DFT results

Within r²SCAN, Hf3Pt3Zn2 in P63/mcm is found to have an interband imaginary permittivity ε″ at 3 eV of 11 and an interband imaginary permittivity ε″ at 5 eV of 10.

cubic aluminum vanadium oxide AlVO4 in F-43m (-1% biaxial strain in the (001) plane) was studied in BLYP+U, where its minimum optical phonon frequency ω_min at the Γ point (imaginary modes negative) equals -30.99 cm^-1.

monolayer PtS2 on Ti2CCl2 was studied in r2SCAN+rVV10, where its unrelaxed work of adhesion equals 0.256 J/m², its monolayer–substrate separation equals 3.37 angstrom, its contact work function equals 4.45 eV and its sheet-induced vacuum level shift equals 0.294 eV.

Within r2SCAN+rVV10, triclinic C9H11CdClN6O in P-1 is found to have a G-modulus of 5.0 GPa, a Young's modulus of 12.8 GPa, a ν of 0.27, a calculated density of 1.95 g/cm3, a bulk modulus (K) of 6.0 GPa and an elastic anisotropy index Aᵁ of 13.

monoclinic sodium thallium silver chloride Na2Tl3AgCl6 in C2/m was studied in HSE, where its calculated direct gap E_g^dir equals 3.50 eV, its calculated band-gap energy (incl. SOC) equals 3.33 eV and its calculated smallest same-k valence-to-conduction gap with SOC equals 3.33 eV.

Within r²SCAN, wurtzite-stannite Cu2ZnGeS4 in Pmn21 is found to have a hole effective mass along [100] of 0.41 mₑ, a hole effective mass along [001] of 1.8 mₑ and a b-axis hole mass m_h,b of 2.4 mₑ.

Within r2SCAN+rVV10, orthorhombic C6H12Cl4Hg2N4 in Fddd is found to have a m_e* of 0.79 mₑ.

tetragonal Hf-Zr-Rh compound Hf3ZrRh2 in P4mm was studied in r²SCAN, where its G-modulus equals 60.1 GPa, its Young's modulus equals 159 GPa, its ν equals 0.33, its calculated density equals 12.3 g/cm3, its bulk modulus (K) equals 152 GPa and its elastic anisotropy index Aᵁ equals 0.22.